Simulation summary

Task: estimate the HSE06 + spin-orbit coupling result for electrons in the conduction band of NbO5As in P4/n.
Answer: thermoelectric power (TEP) at 600 K with doping of 1e+18 per cubic centimetre -609 μV K⁻¹, thermoelectric power (TEP) at 600 K with doping of 1e+19 per cubic centimetre -412 μV K⁻¹, thermoelectric power (TEP) at 600 K with doping of 1e+20 per cubic centimetre -221 μV K⁻¹ and thermoelectric power (TEP) at 600 K with doping of 1e+21 per cubic centimetre -64 μV K⁻¹

Q: What does r2SCAN give for a neutral vacant rubidium site in Rb6Si10O23 in Amm2 (4d position, fractional coordinates 0, 0.12, 0.64, Rb-rich chemical potential)?
A: The ΔE_f without atomic relaxation is 5.53 eV and the ΔM_tot is 1 μB.

Task: estimate the r2SCAN result for La2MgIr4Sn3 in P-4m2.
Answer: incompressibility 128 GPa

Q: What does r2SCAN+rVV10 give for Sn3PSe2 in I4/mmm?
A: The formation energy per atom is -0.26 eV atom⁻¹.

Task: estimate the r2SCAN result for Ca3AgAu2 in Cmmm.
Answer: imaginary part of the interband dielectric function at 0.5 eV 17, imaginary part of the interband dielectric function at 0.75 eV 4.7, imaginary part of the interband dielectric function at 1 eV 2.3, imaginary part of the interband dielectric function at 1.25 eV 2.4, imaginary part of the interband dielectric function at 1.5 eV 5.0 and imaginary part of the interband dielectric function at 2 eV 7.3

Q: What does r2SCAN give for Ta5Si in Cmmm?
A: The V/N is 17.2 Å^3/atom.

Task: estimate the DD-r2SCANH result for Cd2ZnMgTe4 in Cm ((010) biaxial strain, ε_∥ = +3%, ε_⊥ = 0).
Answer: theoretical E_g (direct) 1.986 eV

Task: estimate the r2SCAN result for Rb7NaGe6Si2 in Pa-3.
Answer: mass per unit volume 3.25 g/cm3, ΔE vs. competing phases -1 meV per atom and cohesive energy per atom 2.68 eV atom⁻¹

Task: estimate the HSE06 result for Zn2Au2Pd in R-3m (at p = 4.5 GPa).
Answer: DOS near E_F (about ±0.2 eV) 0.186 states/eV per atom

Q: What does r2SCAN give for Y4Al4O11 in Pm?
A: The static k value is 19.3.

Q: What does r2SCAN give for Sr4Au2In5 in P2/m?
A: The unscreened Drude ħω_p is 4.00 eV, the smallest principal value of unscreened ħω_p is 3.17 eV, the lowest plasmon energy is 10.66 eV, the plasmonic FOM (−Re ε/Im ε) at 633 nm is 0.81, the percentage of solar radiation absorbed by an opaque slab is 32 % and the light transmittance τ_v of a 10 nm layer is 39 %.

Task: estimate the r2SCAN+U shifted to the HSE06 gap result for Sr2ZrVO6 in P-1.
Answer: refractive index at 589 nm for light polarized at 36° to b 2.16, refractive index along c* at a wavelength of 589 nm 2.19 and real part of the refractive index at 589 nm with the electric field 37° off the a axis 2.26